Computed values

Q: What does r2SCAN give for ZnZrGe2 (No. 129)?
A: The ρλ product along the least favorable axis is 105 ×10⁻¹⁶ Ω m².

Task: estimate the r2SCAN result for Pt3La6C (No. 14).
Answer: ρλ product along the least favorable axis 49.5 ×10⁻¹⁶ Ω m²

Task: estimate the r2SCAN result for Ir3Rh4Fe2 (No. 12).
Answer: ρλ product along the least favorable axis 15.5 ×10⁻¹⁶ Ω m²

Q: What does r2SCAN+rVV10 give for Y3In2Te6 (C2/m)?
A: The ρλ product along the least favorable axis is 68.8 ×10⁻¹⁶ Ω m².

Task: estimate the r2SCAN result for Al2Ca2BaGe2 (No. 71).
Answer: ρλ product along the least favorable axis 281 ×10⁻¹⁶ Ω m²

Task: estimate the r2SCAN result for Zn5Au12Sr2 (No. 166).
Answer: ρλ product along the least favorable axis 17.0 ×10⁻¹⁶ Ω m²

Q: What does r2SCAN give for AlHfCu2 (No. 194)?
A: The ρλ product along the least favorable axis is 20.1 ×10⁻¹⁶ Ω m².

Q: What does r2SCAN give for Zr2HfO (No. 52)?
A: The ρλ product along the least favorable axis is 69.1 ×10⁻¹⁶ Ω m².

Task: estimate the r2SCAN result for Mg2Pd5Al (Pbam).
Answer: ρλ product along the least favorable axis 20.9 ×10⁻¹⁶ Ω m²

Q: What does r2SCAN+rVV10 give for Y2SiTe (R-3m)?
A: The ρλ product along the least favorable axis is 90.5 ×10⁻¹⁶ Ω m².

Task: estimate the r2SCAN result for In5Ni3Zr2 (No. 36).
Answer: ρλ product along the least favorable axis 128 ×10⁻¹⁶ Ω m²

Q: What does r2SCAN give for Rh2Ta (No. 12)?
A: The ρλ product along the least favorable axis is 18.3 ×10⁻¹⁶ Ω m².

Task: estimate the r2SCAN result for Co5Zr3B2 (No. 127).
Answer: ρλ product along the least favorable axis 29.8 ×10⁻¹⁶ Ω m² and transport spin polarization 63 %

Q: What does r2SCAN give for SnZn2Rh4Hf (No. 123)?
A: The ρλ product along the least favorable axis is 32.6 ×10⁻¹⁶ Ω m².

Task: estimate the r2SCAN+rVV10 result for Y2AuTe (Cmcm).
Answer: ρλ product along the least favorable axis 96.0 ×10⁻¹⁶ Ω m²

Task: estimate the r2SCAN result for Pd2Mg2Sr (No. 139).
Answer: ρλ product along the least favorable axis 16.9 ×10⁻¹⁶ Ω m²

Task: estimate the r2SCAN result for Al2IrNiMn4 (No. 115).
Answer: ρλ product along the least favorable axis 23.2 ×10⁻¹⁶ Ω m² and transport spin polarization -38 %

Task: estimate the r2SCAN result for AgNi2La2 (No. 127).
Answer: ρλ product along the least favorable axis 17.5 ×10⁻¹⁶ Ω m²

Task: estimate the r2SCAN result for Pd2HoSi (No. 62).
Answer: ρλ product along the least favorable axis 48.0 ×10⁻¹⁶ Ω m²

Q: What does r2SCAN give for Sn2Pd9Y (No. 123)?
A: The ρλ product along the least favorable axis is 46.3 ×10⁻¹⁶ Ω m².

Q: What does r2SCAN give for Ga3CoSc4 (No. 123)?
A: The ρλ product along the least favorable axis is 168 ×10⁻¹⁶ Ω m².

Task: estimate the r2SCAN result for Pd2ZrSi2 (No. 36).
Answer: ρλ product along the least favorable axis 30.2 ×10⁻¹⁶ Ω m²

Q: What does r2SCAN+rVV10 give for Y6Sb2As3Te (No. 12)?
A: The ρλ product along the least favorable axis is 42.6 ×10⁻¹⁶ Ω m².

Q: What does r2SCAN give for Sn4ZnPt3Sr2 (No. 115)?
A: The ρλ product along the least favorable axis is 25.3 ×10⁻¹⁶ Ω m².

Q: What does r2SCAN give for CuCaSrGe2Si (No. 69)?
A: The ρλ product along the least favorable axis is 118 ×10⁻¹⁶ Ω m².

Q: What does r2SCAN give for AlGa2Zr2 (No. 43)?
A: The ρλ product along the least favorable axis is 24.4 ×10⁻¹⁶ Ω m².

Task: estimate the r2SCAN result for AgCo3La6 (No. 11).
Answer: ρλ product along the least favorable axis 62.4 ×10⁻¹⁶ Ω m²

Q: What does r2SCAN give for Pt5NiTi6 (No. 12)?
A: The ρλ product along the least favorable axis is 14.1 ×10⁻¹⁶ Ω m².

Q: What does r2SCAN give for Pd3RhMg4 (No. 166)?
A: The ρλ product along the least favorable axis is 17.3 ×10⁻¹⁶ Ω m².

Task: estimate the r2SCAN result for TlTcZr2 (No. 123).
Answer: ρλ product along the least favorable axis 28.2 ×10⁻¹⁶ Ω m²

Task: estimate the r2SCAN result for Pd3Mn2Sb (No. 164).
Answer: ρλ product along the least favorable axis 21.3 ×10⁻¹⁶ Ω m² and transport spin polarization 29 %

Task: estimate the r2SCAN result for In4ZnPd2 (No. 166).
Answer: ρλ product along the least favorable axis 11.8 ×10⁻¹⁶ Ω m²